Simulation summary

Compound, Space group, Case, Functional, Remark, Result
Ga₄Mn₂Ti, I4/mmm, -, r²SCAN, -, site-projected magnetic moment of Ti -0.57 Bohr magnetons; site-projected magnetic moment of Mn 3.06 Bohr magnetons; site-projected magnetic moment of Ga -0.06 Bohr magnetons
Al₄CuZr₂, Cmcm, -, r²SCAN, -, Drude plasma energy ħΩ_p 2.70 eV; RMS Fermi velocity 3.20 ×10⁵ m/s; ρ0λ product 23.1 ×10⁻¹⁶ Ω m²; lowest Drude plasma frequency 2.59 eV; largest principal plasma frequency 2.76 eV; resistivity–mean free path product along the best axis 22.3 ×10⁻¹⁶ Ω m²
Y₂NaRbCl₈, P2/m, -, r2SCAN+rVV10, -, mean atomic volume 29.7 Å³ per atom
RuSrGe₃, I4mm, "(100) face, film thickness 6.6 Å", HSE06, -, calculated energy band gap 0.00 eV
Li3Sc3TiTe8, R-3m, -, r2SCAN+rVV10, -, Sc quadrupolar coupling constant CQ (absolute value) 3.83 MHz; max. NQR freq. (Sc) 0.818 MHz; zz component of the Ti electric-field-gradient tensor in its principal axis system -1.04 ×10²¹ V/m²; electric field gradient asymmetry η at the titanium nucleus 0.00; Ti quadrupolar coupling constant CQ (absolute value) 6.24 MHz; max. NQR freq. (Ti) 1.34 MHz
Y₂O₂Te (yttrium oxytelluride), I4/mmm, Zr incorporated on the Y sublattice, r2SCAN with HSE06 band edges, further charges may be stable, zero-phonon line for hole capture in charge state 0 1.37 eV
BiSc₄AsTe₂, P2/m, -, r²SCAN, -, second-order elastic constant C46 16.0 GPa
TaNi₂ScO₆, R3, -, CAM-B3LYP, -, C33 300.6 GPa; C44 95.00 GPa; largest on-site spin moment 1.724 Bohr magnetons; ν (Hill average) 0.300; aggregate compressional wave velocity VP 6.888 km s⁻¹; transverse sound velocity vt of the polycrystalline aggregate 3.683 km s⁻¹
TiMnCaSrO₆, P2₁, -, r2SCAN+U, -, calculated nonpolar reference bandgap 1.82 eV
Ga₄Hg₂GeSiP₈, P-42m, (001) face, r²SCAN, may be polar, surface formation energy 0.90 J/m^2
Pb₃Sn₂Si₃, Amm2, biaxially strained by +1.5% in the (001) plane, TM, "doubtful: the k-mesh, or the interpolation on it, may be too coarse", N(E) within ~0.2 eV of EF 0.148 states/eV per atom
PdFe₂MgO₆, R3, -, r2SCAN+U, -, second-order elastic constant C11 326 GPa; second-order elastic constant C12 152 GPa; second-order elastic constant C13 141 GPa; second-order elastic constant C33 288 GPa; second-order elastic constant C44 98.6 GPa; second-order elastic constant C14 2.3 GPa